Simulation summary

wurtzite-derived Mg2SbN3 / r2SCAN with spin–orbit coupling / magnitude of the valence-band spin splitting: 2 meV / conduction-band spin splitting Δc: 0.00 meV
C16H13BrO4 in P-1 / r2SCAN with spin–orbit coupling / magnitude of the valence-band spin splitting: 0.00 meV / valence-band linear Rashba/Dresselhaus spin-splitting coefficient: 0.00 eV Å / conduction-band spin splitting Δc: 0.00 meV / coefficient α of the linear-in-k spin splitting in the conduction band: 0.00 eV Å
monoclinic SbAsO4 in P21/c, monoclinic / r2SCAN with spin–orbit coupling / magnitude of the valence-band spin splitting: 0.00 meV / valence-band linear Rashba/Dresselhaus spin-splitting coefficient: 0.00 eV Å / conduction-band spin splitting Δc: 0.00 meV / coefficient α of the linear-in-k spin splitting in the conduction band: 0.00 eV Å
monoclinic ScPb2NaCl8 in P2/m, monoclinic / r2SCAN with spin–orbit coupling / magnitude of the valence-band spin splitting: 0.00 meV / valence-band linear Rashba/Dresselhaus spin-splitting coefficient: 0.00 eV Å / conduction-band spin splitting Δc: 0.00 meV / coefficient α of the linear-in-k spin splitting in the conduction band: 0.00 eV Å
C6O3N6 in P21 / r2SCAN with spin–orbit coupling / magnitude of the valence-band spin splitting: 0.00 meV / conduction-band spin splitting Δc: 0.00 meV
monoclinic MgTa2P6O21 in P21/c, monoclinic / r2SCAN with spin–orbit coupling / magnitude of the valence-band spin splitting: 0.00 meV / valence-band linear Rashba/Dresselhaus spin-splitting coefficient: 0.00 eV Å / conduction-band spin splitting Δc: 0.00 meV / coefficient α of the linear-in-k spin splitting in the conduction band: 0.00 eV Å
triclinic C12H10ClF3O3 in P-1, triclinic / r2SCAN with spin–orbit coupling / magnitude of the valence-band spin splitting: 0.00 meV / valence-band linear Rashba/Dresselhaus spin-splitting coefficient: 0.00 eV Å / conduction-band spin splitting Δc: 0.00 meV / coefficient α of the linear-in-k spin splitting in the conduction band: 0.00 eV Å
C24H20AsI in I-4 / r2SCAN with spin–orbit coupling / magnitude of the valence-band spin splitting: 0.00 meV / conduction-band spin splitting Δc: 0.00 meV
monoclinic IrBi2Se4Cl in C2/m, monoclinic / r2SCAN with spin–orbit coupling / magnitude of the valence-band spin splitting: 0.00 meV / valence-band linear Rashba/Dresselhaus spin-splitting coefficient: 0.00 eV Å / conduction-band spin splitting Δc: 0.00 meV / coefficient α of the linear-in-k spin splitting in the conduction band: 0.00 eV Å
K2Li2GeO4 in P-1 / r2SCAN with spin–orbit coupling / magnitude of the valence-band spin splitting: 0.00 meV / valence-band linear Rashba/Dresselhaus spin-splitting coefficient: 0.00 eV Å / conduction-band spin splitting Δc: 0.00 meV / coefficient α of the linear-in-k spin splitting in the conduction band: 0.00 eV Å
Li3Mg2NbO6 in Fddd / r2SCAN with spin–orbit coupling / magnitude of the valence-band spin splitting: 0.00 meV / valence-band linear Rashba/Dresselhaus spin-splitting coefficient: 0.00 eV Å / conduction-band spin splitting Δc: 0.00 meV / coefficient α of the linear-in-k spin splitting in the conduction band: 0.00 eV Å
monoclinic K2CN2 in C2/m, monoclinic / r2SCAN with spin–orbit coupling / magnitude of the valence-band spin splitting: 0.00 meV / valence-band linear Rashba/Dresselhaus spin-splitting coefficient: 0.00 eV Å / conduction-band spin splitting Δc: 0.00 meV / coefficient α of the linear-in-k spin splitting in the conduction band: 0.00 eV Å